{"compound": "V3Au2", "space_group": "I4/mmm", "method": "r2SCAN", "volume of the conventional unit cell [Å³]": 151.8, "number of formula units Z": 2}
{"compound": "Y15Ge32", "space_group": "P321", "method": "r2SCAN", "volume of the unit cell (Z = 1) [Å³]": 1032}
{"compound": "Ag16ScB15Se32", "space_group": "I-4", "method": "r²SCANh", "cell volume [Å³]": 2497, "number of formula units Z": 2}
{"compound": "InGa2AlAs4", "space_group": "I-4", "method": "r2SCAN", "cell volume V [Å³]": 385.5, "number of formula units Z": 2}
{"compound": "Ba2YCr3O8", "space_group": "P4/mmm", "method": "r²SCAN+U", "volume of the unit cell (Z = 1) [Å³]": 176.8, "volume per atom [Å³]": 12.63}
{"compound": "BaMgO2", "space_group": "P4/nmm", "method": "vdW-DF3-opt1", "cell volume [Å³]": 120.2, "number of atoms in the cell": 8}
{"compound": "Ga3Al5Sb2As6", "space_group": "Cm", "method": "r2SCAN", "conventional cell volume [Å³]": 778.5, "number of formula units Z": 2}
{"compound": "Ta2MnFe", "space_group": "Fm-3m", "method": "r2SCAN", "cell volume [Å³]": 228.0, "number of atoms in the cell": 16}
{"compound": "KO4Cl", "space_group": "F-43m", "method": "PBE+D3(BJ)", "cell volume [Å³]": 424.8, "number of formula units Z": 4}
{"compound": "AlZr4N3", "space_group": "P63/mmc", "method": "r2SCAN", "cell volume V [Å³]": 227.4, "number of atoms in the cell": 16}
{"compound": "Ni2SSe3", "space_group": "C2/m", "method": "r²SCAN+D3(BJ)", "unit-cell volume [Å³]": 412.2, "number of formula units Z": 4, "volume per atom [Å³]": 17.17}
{"compound": "CaMnRuP2", "space_group": "I-4m2", "method": "r2SCAN", "volume of the unit cell (Z = 2) [Å³]": 157.0}
{"compound": "Ir2NiSn", "space_group": "P4/mmm", "method": "MACE-MPA-0 (machine-learned potential)", "conventional cell volume [Å³]": 59.22, "number of atoms in the cell": 4}
{"compound": "RuP3", "space_group": "Im-3", "method": "r²SCANh", "cell volume V [Å³]": 512.3, "number of atoms in the cell": 32}
{"compound": "Mn2Pt3", "space_group": "I4/mmm", "method": "r2SCAN", "remark": "not the ground state", "cell volume [Å³]": 150.7, "number of formula units Z": 2, "volume per atom [Å³]": 15.07}
{"compound": "Ba8Bi3AsSe2", "space_group": "P21/m", "method": "r2SCAN", "unit cell volume [Å³]": 1187, "number of formula units Z": 2}
{"compound": "WGaB", "space_group": "Cmcm", "method": "r2SCAN", "unit cell volume (12 atoms) [Å³]": 139.1, "volume per atom [Å³]": 11.59}
{"compound": "Cs7O2I3", "space_group": "Cmmm", "method": "r²SCAN+rVV10", "unit-cell volume (Z = 2) [Å³]": 968.9, "volume per atom [Å³]": 40.37}
{"compound": "B4P3Sb", "space_group": "Amm2", "method": "GFN1-xTB (tight binding)", "unit cell volume (Z = 2) [Å³]": 209.7}
{"compound": "ordered ZnSe0.5S0.5", "space_group": "R3m", "method": "r2SCAN", "unit cell volume (hexagonal axes, 12 atoms) [Å³]": 253.2}
{"compound": "Sr2Mg5As3N2", "space_group": "I4/mmm", "method": "r2SCAN", "cell volume (24 atoms) [Å³]": 450.0}
{"compound": "BaIn2", "space_group": "Imma", "method": "r²SCAN+rVV10", "volume of the unit cell (Z = 4) [Å³]": 382.7}
{"compound": "YPd", "space_group": "P21/m", "method": "PET-MAD-S 1.6 (machine-learned potential)", "conventional cell volume (4 atoms) [Å³]": 89.78}
{"compound": "UMnSiO", "space_group": "P4/nmm", "method": "r²SCAN+rVV10", "unit cell volume [Å³]": 126.6, "number of atoms in the cell": 8, "volume per atom [Å³]": 15.82}